Crystal & Symmetry & Case & Method & Remark & Result & measured \\
\hline
F-43m ZnS(100) on I-42d SiO2(001), fit 2 & - & - & r²SCAN+rVV10 with HSE06 band edges & - & valence offset (film less substrate) 2.11 eV; conduction offset (film less substrate) -2.31 eV & the interface of SiO2 with ZnS: valence band offset = 2.8 eV (ZnS's edge is the higher, (111) face) \\
CaZn$_{2}$Si$_{2}$ & P4/nmm, No. 129 & - & DFT (r2SCAN) & - & states at the Fermi level 0.16 per eV per atom & - \\
LiMg$_{11}$HgAu$_{5}$Al$_{6}$O$_{24}$ & P$\bar{1}$, No. 2 & - & r²SCAN+rVV10 & - & volume 10.2 Å³/atom & - \\
AuPS$_{2}$ & Pm, No. 6 & sheet, 1 layer & rev-vdW-DF2 & - & cleavage energy 0.34 J/m2 & - \\
tetragonal Ba$_{3}$SiO$_{5}$(112)/cubic PbS(110) & - & - & r²SCAN+rVV10 & - & shortest distance across 2.15 Å; interface dipole -2.89 eV & - \\
Sr$_{2}$PAt & R$\bar{3}$m, No. 166 & - & r²SCAN+rVV10 & - & electron mass (in the ab plane) 0.43 m_e; electron mass (along c) 0.50 m_e & - \\
BaSrCuSi & R3m, No. 160 & - & r²SCAN+rVV10 & - & field gradient Vzz (Si) -0.62 ×10²¹ V/m²; field gradient's asymmetry (Si) 0.00 & - \\
Nb$_{3}$Ag$_{2}$(1 1 0) surface & I4/mmm, No. 139 & 7.1 Å film & WC & doubtful: it includes the strain energy of another functional's geometry & surface energy 1.99 J/m2 & - \\